First-principles data

r²SCAN+D3(BJ) run on BeCd4S5 [I-4, No. 82], at 2 GPa finished: calculated band gap Eg = 2.2 eV
HISS run on PuIn2 [Cmmm] (remark: not the ground state) finished: calculated band gap Eg = 0.0 eV
WC run on Cu4SrCS [P-6m2, No. 187] finished: calculated band gap Eg = 0.0 eV
sX-LDA run on L12 Ag3In finished: calculated band gap Eg = 0.0 eV
r²SCAN run on Pa2HfSiN2 [Pmmn, No. 59] finished: calculated band gap Eg = 0.0 eV
HSE06 run on Cr2V4S9 [C2/c, No. 15] finished: calculated band gap Eg = 0.4 eV
r²SCANh run on Zn2Ti3O8 [P63mc, No. 186] finished: calculated band gap Eg = 3.7 eV
r²SCAN+rVV10 run on Cu2Se3 [Cmcm, No. 63], +0.8% isotropic strain within the (010) plane finished: calculated band gap Eg = 0.0 eV
HSE06 run on CuAsO4 [C2/c] finished: calculated band gap Eg = 2.7 eV
HSE06 run on C16H10N2 [P21/c, No. 14] finished: calculated band gap Eg = 2.7 eV
r²SCAN run on Ac2MgTiS6 [C2/m, No. 12] finished: calculated band gap Eg = 1.1 eV
r²SCAN+U run on FeIn2AlO6 [R3, No. 146] finished: calculated band gap Eg = 2.8 eV
r²SCAN run on Y2Mn2B2C [C2/m, No. 12] finished: calculated band gap Eg = 0.0 eV
HSE06 run on Ag2In2Zr2Te5Se [Pm, No. 6] finished: calculated band gap Eg = 0.3 eV
HSE06 run on WCo4Au4 [Cm] finished: calculated band gap Eg = 0.0 eV
HSE06 run on Mg2Pt4B [Cmmm, No. 65] finished: calculated band gap Eg = 0.0 eV